First-principles data

tetragonal perovskite barium titanate was studied in GGA-PBEsol, where its unit-cell volume (5 atoms) equals 63.77 Å³.
Within PET-OMAD-S (machine-learned potential), V2MoPd (P4/mmm, #123) is found to have a unit-cell volume (4 atoms) of 55.95 Å³ and a volume per atom of 13.99 Å³.
Pd3Cd (P63/mmc, #194) was studied in r2SCAN+rVV10, where its unit-cell volume equals 125.3 Å³, its number of atoms in the cell equals 8 and its volume per atom equals 15.66 Å³.
zinc-blende SnGe was studied in GGA-PBE, where its unit-cell volume equals 240.0 Å³, its number of atoms in the cell equals 8 and its volume per atom equals 30.00 Å³.
Within LDA, ZrPtSe4 (P-3m1, #164) is found to have a unit-cell volume of 128.4 Å³ and a number of formula units Z of 1.
CaPt7(SO4)8 (P-1, #2) was studied in HSE, where its unit-cell volume equals 736.8 Å³ and its number of formula units Z equals 1.
Within HSE, Be2Zn (Fd-3m, #227) is found to have a unit-cell volume of 239.7 Å³ and a number of atoms in the cell of 24.
ZnB12O14(OH)10 (P21/c, #14) was studied in vdW-DF2, where its unit-cell volume equals 885.5 Å³, its number of formula units Z equals 2 and its volume per atom equals 9.420 Å³.
Cs4AuCl3 (Cmmm, #65) was studied in r2SCAN+rVV10, where its unit-cell volume (Z = 2) equals 679.0 Å³ and its volume per atom equals 42.44 Å³.
Co7IrPd24 (Pm-3m, #221) was studied in r²SCAN, where its unit-cell volume (32 atoms) equals 458.6 Å³ and its volume per atom equals 14.33 Å³.
Within r²SCAN, Ca5Pt2Al (I4/mcm, #140) is found to have a unit-cell volume of 823.7 Å³ and a number of atoms in the cell of 32.
Within r2SCAN+rVV10, PbGeTe2 (R3m) is found to have a unit-cell volume (hexagonal axes) of 365.4 Å³ and a number of atoms in the cell of 12.
Within HSE, MgAgAl4 (C2/m) is found to have a unit-cell volume of 209.2 Å³ and a number of atoms in the cell of 12.
Cd3Sn3BiAs2Sb3 (Cm, #8) was studied in rev-vdW-DF2, where its unit-cell volume (24 atoms) equals 829.9 Å³ and its volume per atom equals 34.58 Å³.
SrPtGe3 (Fmm2, #42) was studied in LDA, where its unit-cell volume (Z = 4) equals 398.8 Å³ and its volume per atom equals 19.94 Å³.
ScHfSi (I4/mmm, #139) was studied in GGA-PBE, where its unit-cell volume (12 atoms) equals 240.2 Å³.